DFT results

orthorhombic Mn2Pd5Sn (Pbam, #55) was studied in r²SCAN, where its conventional cell volume (16 atoms) equals 249.3 Å³ and its volume per atom equals 15.58 Å³.

Within PET-MAD-S 1.6 (machine-learned potential), Pt2Bi3Sb (R-3) is found to have a conventional cell volume (hexagonal axes) of 903.7 Å³ and a number of atoms in the cell of 36.